DD-RSH-CAM gives a Ti-on-Zn substitution (Ti$_\text{Zn}$) in zinc selenide a reorganization energy for hole capture by the q = 0 defect of 0.35 eV and a mean phonon energy ħω for hole capture at q = 0 of 26 meV.